Simulation summary

When CdInPSe in R3m is calculated with r²SCAN+rVV10, the volume at 300 K is 26.95 Å³/atom, the density at 300 K is 5.19 g/cm³, the static bulk modulus is 62 GPa and the bulk modulus at 0 K is 61 GPa.